Calculated properties

We ran DFT (r2SCAN) on rhombohedral Ru2CaBaO8 [R-3] and found that its F_vib(50 K) is 59 meV per atom, its F_vib(100 K) is 56 meV per atom, its F_vib(200 K) is 40 meV per atom, its F_vib(298 K) is 17 meV per atom, its F_vib(600 K) is -93 meV per atom and its F_vib(1000 K) is -294 meV per atom.